According to DFT (r2SCAN), an arsenic-on-silicon substitution in barium copper aluminum silicide BaCuAlSi2 [No. 119] (substituted fraction x = 1/10) has a substitution energy of -0.62 eV.
At the DFT (r2SCAN) level, the Co-Pt-Ga compound CoPt9Ga2 [No. 123] shows a mean Bader charge (Co) of 0.82 e, a mean Bader charge (Pt) of -0.31 e and a mean Bader charge (Ga) of 0.99 e.